DFT results

We ran r2SCAN on a neutral K interstitial in Rb2KTeH (P4/mmm) (40-atom cell) and found that its largest displacement magnitude among host-lattice atoms is 0.622 Å.